At the r2SCAN+rVV10 level, La$_{2}$Au$_{2}$Sb (space group P4/mbm) shows a hyperbolic window width of 0.00 eV and an average interband ε₂ between 800 and 2500 nm of 33.
According to r2SCAN+rVV10, SrHAt (space group P4/nmm) has an electron effective mass of 0.43 mₑ.
At the r²SCAN level, BaMnRhO$_{6}$ (space group P312) (T = 600 K) shows a lattice thermal conductivity of 2.7 W/(m K), an isotope-pure lattice thermal conductivity (LTC) of 2.7 W/(m K), a κ$_{lat}$ (grain size 100 nm) of 2.4 W/(m K), a thermal diffusivity α (lattice only) of 1.0 mm²/s, a volumetric specific heat at constant volume of 2.70 MJ/(m³ K) and a C$_{v}$-weighted anharmonic phonon linewidth as % of frequency of 3.2.
At the r2SCAN + spin-orbit coupling level, p-type transport in MoTiY2O8 (space group I-4, no. 82) shows a maximum PF/τ at 300 K of 21 ×10¹⁰ W/(m K² s), a maximum PF/τ at 600 K of 30 ×10¹⁰ W/(m K² s) and a maximum PF/τ at 900 K of 29 ×10¹⁰ W/(m K² s).